First-principles data

* Hf2Ni9Sc (R-3m, rhombohedral): DFT (r2SCAN) enthalpy of formation -0.41 eV per atom
* Mg4S4TeZn (I-4, tetragonal): DFT (LDA) enthalpy of formation -1.17 eV per atom
* La4SiO8 (C2/m): DFT (r2SCAN) enthalpy of formation -3.35 eV per atom
* C15H11N5O (P-1, triclinic): r²SCAN+rVV10 enthalpy of formation 0.08 eV per atom